According to r2SCAN+rVV10, La2Na3PuS6 [C2/m] has a principal EFG component V_zz at the La site of 5.29 ×10²¹ V/m², a La quadrupolar asymmetry parameter η_Q of 0.03, a magnitude of e²qQ/h at the La site of 26.3 MHz and a highest NQR transition frequency for La of 5.64 MHz.
At the mBEEF level, CsSbCl6 [R-3] (+2.4% biaxial strain in the (0001) plane) shows a mean atomic volume of 33.2 Å3/atom.
At the PET-MAD-S 1.6 (machine-learned potential) level, the (100) surface plane of CPZr3 [Cmcm] (slab thickness = 6.9 Å) shows a surface energy γ of 2.59 J/m².
At the r2SCAN meta-GGA level, GaNV2 [R-3m] shows a mean atomic volume of 11.9 Å3/atom.
At the GGA-PBEsol level, I5In4Na [R-3m] (+1.2% biaxial strain parallel to (0001)) shows a mean atomic volume of 38.5 Å3/atom.
At the r2SCAN with hybrid band edges level, an amorphous Si2Ta2O9/ML MoS2 stack (remark: a learned potential made the glass; this method failed its lab check) shows a conduction-band edge of Si2Ta2O9 above that of MoS2 of 1.245 eV and a valence-band edge of MoS2 above that of Si2Ta2O9 of 3.424 eV.
At the r2SCAN meta-GGA level, Ag4Ge2HgS7 [Cc] (remark: signs depend on the cell's orientation) shows a 42 component of the linear electro-optic tensor r of 1.85 pm/V, a 11 component of the linear electro-optic tensor r of -1.73 pm/V, a 53 component of the linear electro-optic tensor r of -1.63 pm/V and a 31 component of the linear electro-optic tensor r of -0.66 pm/V.
At the GGA-PBEsol level, Ag2Ge4O9 [Pca21] (remark: doubtful) shows a static ε_r of 14.7.